Crystal & Symmetry & Functional & Result \\
\hline
GeSc$_{2}$Te$_{4}$ & I-4m2 & PET-OMAD-S (machine-learned potential) & unit cell volume 391.7 Å³; number of formula units Z 2 \\
Gd$_{2}$Pt$_{4}$ZnSi$_{3}$ & P-4m2 & DFT-r2SCAN & unit cell volume (Z = 1) 175.5 Å³ \\
rock-salt sodium bromide & - & DFT (LDA) & unit cell volume (Z = 4) 194.2 Å³ \\
GeSi$_{5}$P$_{2}$N$_{6}$ & Pm & PET-OMat-S (machine-learned potential) & unit cell volume 189.0 Å³; number of formula units Z 1 \\